Calculations on Ti₂CN (R3̄m, #166) with r²SCAN yield a unit cell volume (hexagonal axes) of 118.0 Å³ and a number of atoms in the cell of 12.

With HSE06, we obtain for V₂NbTiN₄ (P3m1, #156) a volume of the conventional unit cell (8 atoms) of 85.89 Å³.

With HSE06, we obtain for Zn₂CdSrSi₂ (P3̄m1, #164) a unit cell volume of 125.0 Å³ and a number of atoms in the cell of 6.

Calculations on AlB₃As₄ (Imm2, #44) with PBE+D3(BJ) yield a unit-cell volume (16 atoms) of 309.1 Å³.

Calculations on CdAl2Te2Se2 (C2) with PBEsol yield a unit-cell volume of 399.1 Å³ and a number of formula units Z of 2.

Calculations on Cr2Ta2C3 (C2/m) with HISS yield a cell volume (14 atoms) of 147.8 Å³.

With r²SCAN+rVV10, we obtain for OsSBr₉ (P1, #1) a cell volume of 351.2 Å³ and a number of atoms in the cell of 11.

With EAM (force field), we obtain for AuCu5 (P4/mmm) a volume of the conventional unit cell (6 atoms) of 77.60 Å³.

With PET-OMAD-S+D3(BJ) (machine-learned potential), we obtain for Bi2InSbTe6 (Pm) a unit cell volume (Z = 1) of 301.5 Å³.

Calculations on UInBa₂S₆ (Pmn2₁, #31) with r²SCAN yield a unit cell volume (20 atoms) of 518.0 Å³.

With r²SCAN, we obtain for calcium orthostannate (Pnma, #62) a volume of the unit cell (Z = 4) of 438.6 Å³.

With PBEsol, we obtain for Ta3Mo3C4N2 (P2) a volume of the conventional unit cell (12 atoms) of 126.2 Å³ and a volume per atom of 10.52 Å³.

Calculations on Li₁₁O₆ (P6₃/mmc, #194) with r²SCAN yield a cell volume V (34 atoms) of 275.4 Å³.

With PET-OMat-S (machine-learned potential), we obtain for Zr2CB (P-3m1) a unit cell volume of 55.29 Å³, a number of atoms in the cell of 4 and a volume per atom of 13.82 Å³.

Calculations on rhombohedral cesium germanium bromide (R3m, #160) with HSE06+D3 yield a cell volume V (hexagonal axes) of 512.2 Å³ and a number of formula units Z of 3.

With PET-OMat-S (machine-learned potential), we obtain for Sc2NiAg (P4/mmm) a unit cell volume of 72.28 Å³ and a number of atoms in the cell of 4.

Calculations on GeSiO4 (Cmmm) with PBEsol yield a conventional cell volume of 103.5 Å³ and a number of atoms in the cell of 12.

With PET-OMAD-S (machine-learned potential), we obtain for Zr5HfCN5 (P3m1) a unit cell volume of 142.4 Å³ and a number of formula units Z of 1.

Calculations on Pt₂MnCr (P4/mmm, #123) with r²SCAN yield a unit-cell volume (Z = 1) of 57.92 Å³ and a volume per atom of 14.48 Å³.

Calculations on RhAl₂ (Pmmm, #47) with r²SCAN+D3(BJ)-ATM+SOC yield a unit cell volume (Z = 2) of 83.35 Å³.

Calculations on In₂RhMg (Fm3̄m, #225) with r²SCAN yield a volume of the conventional unit cell (Z = 4) of 291.4 Å³.

Calculations on Fe5Si (P-62m) with PBEsol yield a volume of the unit cell (Z = 1) of 61.27 Å³.

With PBEsol, we obtain for SnTiBa₂O₆ (Amm2, #38) a volume of the conventional unit cell (Z = 2) of 268.8 Å³.

Calculations on IrBi₂O₆ (R3̄, #148) with r²SCAN yield a unit cell volume (hexagonal axes, Z = 3) of 355.9 Å³.